Calculated properties

BaGeMg (P63/mmc, #194)
functional: r²SCAN shifted to the HSE06 gap+SOC
calculated onset above band gap: 0.26 eV
onset of direct absorption at 10 per μm: 1.01 eV
direct absorption at 589 nm: 50 per μm
efficiency of an ideal solar cell 0.5 μm thick by direct absorption: 1.3 %

Mg2S8Sc3Ti (R-3m, #166)
functional: r²SCAN shifted to the HSE06 gap
calculated onset above band gap: 0.37 eV
onset of direct absorption at 10 per μm: 2.14 eV
direct absorption at 589 nm: 3.3 per μm
efficiency of an ideal solar cell 0.5 μm thick by direct absorption: 12.9 %

BiCuOSe (P4/nmm)
functional: r²SCAN shifted to the HSE06 gap
calculated onset above band gap: 0.14 eV
onset of direct absorption at 10 per μm: 2.12 eV
direct absorption at 589 nm: 8.8 per μm
efficiency of an ideal solar cell 0.5 μm thick by direct absorption: 27.9 %

Bi6CrO12 (R-3, #148)
functional: r²SCAN shifted to the HSE06 gap
calculated onset above band gap: 0.34 eV
onset of direct absorption at 10 per μm: 1.53 eV
efficiency of an ideal solar cell 0.5 μm thick by direct absorption: 22.8 %

CoO24P6Ti3V2 (P1, #1)
functional: r²SCAN+U shifted to the HSE06 gap
calculated onset above band gap: 0.15 eV
onset of direct absorption at 10 per μm: 1.92 eV
direct absorption at 589 nm: 4.4 per μm
efficiency of an ideal solar cell 0.5 μm thick by direct absorption: 22.8 %

CdAs2 (cadmium diarsenide) (P41212, #92)
functional: r²SCAN+rVV10 shifted to the HSE06 gap
calculated onset above band gap: 0.14 eV
onset of direct absorption at 10 per μm: 2.04 eV
direct absorption at 589 nm: 15 per μm
efficiency of an ideal solar cell 0.5 μm thick by direct absorption: 26.6 %

LuCuO3 (Pnma)
functional: r²SCAN shifted to the HSE06 gap
calculated onset above band gap: 0.18 eV
onset of direct absorption at 10 per μm: 2.07 eV
direct absorption at 589 nm: 15 per μm
efficiency of an ideal solar cell 0.5 μm thick by direct absorption: 23.8 %

K2NpS4Sn (P2/m, #10)
functional: r²SCAN+rVV10 shifted to the HSE06 gap
calculated onset above band gap: 0.07 eV
onset of direct absorption at 10 per μm: 3.18 eV
direct absorption at 589 nm: 4.0 per μm
efficiency of an ideal solar cell 0.5 μm thick by direct absorption: 30.8 %

Sr2ScCrO6 (C2/m)
functional: r²SCAN+U shifted to the HSE06 gap
calculated onset above band gap: 0.24 eV
onset of direct absorption at 10 per μm: 1.63 eV
direct absorption at 589 nm: 12 per μm
efficiency of an ideal solar cell 0.5 μm thick by direct absorption: 24.6 %

Cl6GaU (C2/m, #12)
functional: r²SCAN+rVV10 shifted to the HSE06 gap
calculated onset above band gap: 0.04 eV
onset of direct absorption at 10 per μm: 2.45 eV
direct absorption at 589 nm: 0.00 per μm
efficiency of an ideal solar cell 0.5 μm thick by direct absorption: 16.4 %

ordered Pb2AsS3I0.5Cl0.5 (Pmn21, #31)
functional: r²SCAN+rVV10 shifted to the HSE06 gap
calculated onset above band gap: 0.26 eV
onset of direct absorption at 10 per μm: 3.09 eV
direct absorption at 589 nm: 0.00 per μm
efficiency of an ideal solar cell 0.5 μm thick by direct absorption: 8.0 %

Ba2SnSe2S2 (P21/m)
functional: r²SCAN+rVV10 shifted to the HSE06 gap
calculated onset above band gap: 0.10 eV
onset of direct absorption at 10 per μm: 3.58 eV
direct absorption at 589 nm: 0.00 per μm
efficiency of an ideal solar cell 0.5 μm thick by direct absorption: 8.1 %

SrCoZr2N4 (Cmcm)
functional: r²SCAN shifted to the HSE06 gap
calculated onset above band gap: 0.36 eV
onset of direct absorption at 10 per μm: 1.48 eV
direct absorption at 589 nm: 23 per μm
efficiency of an ideal solar cell 0.5 μm thick by direct absorption: 22.1 %

FeO9Rh2Sr4 (P321, #150)
functional: r²SCAN+U shifted to the HSE06 gap
calculated onset above band gap: 0.01 eV
onset of direct absorption at 10 per μm: 1.94 eV
efficiency of an ideal solar cell 0.5 μm thick by direct absorption: 30.1 %

Br4CuKLi (P-1, #2)
functional: r²SCAN+rVV10 shifted to the HSE06 gap
calculated onset above band gap: 0.03 eV
onset of direct absorption at 10 per μm: 2.20 eV
direct absorption at 589 nm: 2.7 per μm
efficiency of an ideal solar cell 0.5 μm thick by direct absorption: 20.4 %

Bi2MgFeO6 (R3)
functional: r²SCAN+U shifted to the HSE06 gap
calculated onset above band gap: 0.16 eV
onset of direct absorption at 10 per μm: 1.34 eV
direct absorption at 589 nm: 5.9 per μm
efficiency of an ideal solar cell 0.5 μm thick by direct absorption: 27.5 %

Li3Ce2USe6 (C2/m)
functional: r²SCAN shifted to the HSE06 gap
calculated onset above band gap: 0.06 eV
onset of direct absorption at 10 per μm: 1.38 eV
direct absorption at 589 nm: 7.2 per μm
efficiency of an ideal solar cell 0.5 μm thick by direct absorption: 29.1 %

As2Li4Sr (R-3m, #166)
functional: r²SCAN shifted to the HSE06 gap
calculated onset above band gap: 0.95 eV
onset of direct absorption at 10 per μm: 2.68 eV
direct absorption at 589 nm: 0.00 per μm
efficiency of an ideal solar cell 0.5 μm thick by direct absorption: 9.0 %

BaO6Ru2 (Pbam, #55)
functional: r²SCAN shifted to the HSE06 gap
calculated onset above band gap: 0.28 eV
onset of direct absorption at 10 per μm: 2.45 eV
direct absorption at 589 nm: 1.2 per μm
efficiency of an ideal solar cell 0.5 μm thick by direct absorption: 19.9 %

HP15 (P-1, #2)
functional: r²SCAN+rVV10 shifted to the HSE06 gap
calculated onset above band gap: 0.43 eV
onset of direct absorption at 10 per μm: 2.82 eV
direct absorption at 589 nm: 0.00 per μm
efficiency of an ideal solar cell 0.5 μm thick by direct absorption: 9.9 %

MgP2Ra2 (Cmc21, #36)
functional: r²SCAN+rVV10 shifted to the HSE06 gap
calculated onset above band gap: 0.27 eV
onset of direct absorption at 10 per μm: 2.33 eV
direct absorption at 589 nm: 5.0 per μm
efficiency of an ideal solar cell 0.5 μm thick by direct absorption: 25.4 %

IrPTe (Pmn21, #31)
functional: r²SCAN shifted to the HSE06 gap
calculated onset above band gap: 0.94 eV
onset of direct absorption at 10 per μm: 2.19 eV
direct absorption at 589 nm: 6.5 per μm
efficiency of an ideal solar cell 0.5 μm thick by direct absorption: 10.1 %

Li6Fe5O12 (C2)
functional: r²SCAN+U shifted to the HSE06 gap
calculated onset above band gap: 0.14 eV
onset of direct absorption at 10 per μm: 1.71 eV
direct absorption at 589 nm: 31 per μm
efficiency of an ideal solar cell 0.5 μm thick by direct absorption: 27.8 %

Cs4Rb2BiAs (P-6m2)
functional: r²SCAN shifted to the HSE06 gap+SOC
calculated onset above band gap: 0.34 eV
onset of direct absorption at 10 per μm: 1.34 eV
direct absorption at 589 nm: 22 per μm
efficiency of an ideal solar cell 0.5 μm thick by direct absorption: 2.2 %

CdHfK2S4 (P2/m, #10)
functional: r²SCAN shifted to the HSE06 gap
calculated onset above band gap: 0.19 eV
onset of direct absorption at 10 per μm: 3.29 eV
direct absorption at 589 nm: 0.89 per μm
efficiency of an ideal solar cell 0.5 μm thick by direct absorption: 12.5 %

LiPbBiCl6 (P-31c)
functional: r²SCAN shifted to the HSE06 gap+SOC
calculated onset above band gap: 0.09 eV
onset of direct absorption at 10 per μm: 3.49 eV
direct absorption at 589 nm: 0.00 per μm
efficiency of an ideal solar cell 0.5 μm thick by direct absorption: 6.8 %

As4Ba5Cd2O2 (C2/m, #12)
functional: r²SCAN+rVV10 shifted to the HSE06 gap
calculated onset above band gap: 0.08 eV
onset of direct absorption at 10 per μm: 2.14 eV
direct absorption at 589 nm: 8.3 per μm
efficiency of an ideal solar cell 0.5 μm thick by direct absorption: 17.9 %

LiO12Pu3Tl2 (R-3m, #166)
functional: r²SCAN shifted to the HSE06 gap
calculated onset above band gap: 0.40 eV
onset of direct absorption at 10 per μm: 2.94 eV
direct absorption at 589 nm: 0.00 per μm
efficiency of an ideal solar cell 0.5 μm thick by direct absorption: 7.8 %

BiLa3Te6 (Cmc21, #36)
functional: r²SCAN+rVV10 shifted to the HSE06 gap
calculated onset above band gap: 0.44 eV
onset of direct absorption at 10 per μm: 1.78 eV
direct absorption at 589 nm: 15 per μm
efficiency of an ideal solar cell 0.5 μm thick by direct absorption: 20.5 %

CsScP2Se4S3 (C2)
functional: r²SCAN+rVV10 shifted to the HSE06 gap
calculated onset above band gap: 0.15 eV
onset of direct absorption at 10 per μm: 3.21 eV
direct absorption at 589 nm: 0.00 per μm
efficiency of an ideal solar cell 0.5 μm thick by direct absorption: 9.9 %

BrClK4O (Cmcm, #63)
functional: r²SCAN+rVV10 shifted to the HSE06 gap
calculated onset above band gap: 0.52 eV
onset of direct absorption at 10 per μm: 6.01 eV
direct absorption at 589 nm: 0.00 per μm
efficiency of an ideal solar cell 0.5 μm thick by direct absorption: 11.5 %

BNi2O4 (Pnma, #62)
functional: r²SCAN+U shifted to the HSE06 gap
calculated onset above band gap: 0.01 eV
onset of direct absorption at 10 per μm: 1.45 eV
direct absorption at 589 nm: 34 per μm
efficiency of an ideal solar cell 0.5 μm thick by direct absorption: 32.5 %